{"formula": "LuAP", "sg": "Imma", "xc": "r²SCAN", "hydrostatic bulk modulus [GPa]": 207}
{"formula": "CoFe3Cr2(PO4)6", "sg": "R3", "xc": "r2SCAN+U", "electron DOS effective mass [m0]": 20, "electron effective density of states (Nc) at 300 K [per cm³]": 2.2e+21, "spacing of the two lowest conduction bands in the spin channel of the CBM [eV]": 0.00, "ΔE from CBM to opposite-spin CBM [eV]": 1.09, "effective mass of holes [m0]": 7.3, "DOS effective mass m*_DOS (holes) [m0]": 9.2}
{"formula": "Mg2SeS", "sg": "R-3m", "xc": "HSEsol", "cell volume per atom [Å3/atom]": 18.6}
{"formula": "Y5Ni2Bi", "sg": "I4/mcm", "xc": "r²SCAN", "mean CLTE, 300 K to 1000 K [ppm/°C]": 16.7, "electronic thermal expansion coefficient αel [ppm/°C]": 0.4, "Gruneisen constant at 300 K": 1.75, "thermal pressure coefficient γV at 300 K [MPa/K]": 2.9}